Calculated properties

NiAs₂O₆ in P3̄1m was studied in HSE06, where its unit cell volume equals 87.48 Å³ and its number of atoms in the cell equals 9.

Within PBE, Y2CoZn in Pmn21 is found to have a unit cell volume of 173.7 Å³, a number of formula units Z of 2 and a volume per atom of 21.71 Å³.

Within PBEsol, HfZr5N6 in P-62m is found to have a unit cell volume (12 atoms) of 154.2 Å³.

Within r2SCAN, Mg₂SrBa₅Si₄O₁₆ in P3m1 is found to have a unit cell volume of 390.3 Å³, a number of atoms in the cell of 28 and a volume per atom of 13.94 Å³.

Within r2SCAN+SOC, Ti₂CuP₃ in P4̄m2 is found to have a unit cell volume of 86.81 Å³, a number of formula units Z of 1 and a volume per atom of 14.47 Å³.

rucklidgeite (Bi₂PbTe₄) in R3̄m was studied in LDA, where its unit cell volume (hexagonal axes, Z = 3) equals 690.2 Å³.

Within PBEsol, Nb₂ZrSiC₄ in P3m1 is found to have a unit cell volume (Z = 1) of 108.1 Å³.

ThTl₃F₇ in Cmcm was studied in r2SCAN+rVV10, where its unit cell volume (Z = 8) equals 1527 Å³ and its volume per atom equals 17.35 Å³.